At the r2SCAN level, 193Ir Mössbauer spectroscopy of CaAc2IrO6 [P21/c] shows an Ir isomer shift δ (vs. Ir metal) of -1.06 mm/s. At the HSE06 level, B19′ NiTi (+2% uniaxial strain along [100], other dimensions held) shows a min. optical phonon freq. at Γ (imag. as negative) of 158.2 cm^-1. According to HSE06, the (010) face of InSn3Bi [P21/m] (6.0 Å film) (remark: doubtful: it includes the strain energy of another functional's geometry) has an E_surf of 0.36 J m-2. At the r2SCAN level, Hf3Rh2Al3 [P-62m] shows an average Bader volume of Hf of 14.3 Å^3, an average Bader volume of Rh of 22.9 Å^3 and an average Bader volume of Al of 18.3 Å^3.